Formula, Space group, System, Theory, Remark, B0 [GPa]
Os2Al3, I4/mmm, -, r2SCAN, -, 220
SrLaCu, Cmcm, -, MACE-MPA-0 (machine-learned potential), doubtful: it relaxed to a cell whose proportions differ from the given one's by over 8%, 22
TlCu2Se2, I4/mmm, -, r2SCAN+rVV10, -, 47
PbAlO(BO3), Pnma, on the r2SCAN structure, RPA, Reuss's bound; only a stand-in for this quantity, 78
Ca3IrN3, P63/m, -, r2SCAN, -, 92
La5Cu2Au3Al15, I4mm, -, r2SCAN, -, 89
Cu2NiGeO4, P2/m, -, r2SCAN+U, -, 170
Y3RuAu2, P4/mmm, -, r2SCAN, -, 102
K2ZnSiTe4, I-42m, -, r2SCAN+rVV10, -, 24
Sc2Cr4Al3C3, C2/c, -, r2SCAN, -, 139
Ga3O3(AsO4), R3m, -, r2SCAN, -, 160
BiCuNiS3, P212121, -, r2SCAN, -, 61
BaRhCu, P-6m2, -, r2SCAN, -, 63
Mg2Pt2Ga3, C2/m, -, r2SCAN, -, 108
YGe3, Cmcm, -, PBEsol, -, 83
Hf2NbSn, P4/mmm, -, r2SCAN, -, 133
Ca2SnPb3Te6, C2, -, PBEsol, doubtful: it relaxed to a cell whose proportions differ from the given one's by over 8%, 44
CaV3O7, Pnma, -, r2SCAN+U, -, 59
PtPdTe2Se2, P21/c, -, PET-MAD-S 1.6 (machine-learned potential), -, 90
NbIrSi, Pnma, -, r2SCAN, -, 263
ScNi5Al4, P4/mmm, -, r2SCAN, -, 160
Sr2NpVO6, P21/c, -, r2SCAN, -, 151
Ni5Bi3In4, P3m1, -, PET-OMat-S (machine-learned potential), -, 65
ErCo(CN)6·4H2O, Cmcm, -, r2SCAN+rVV10, -, 45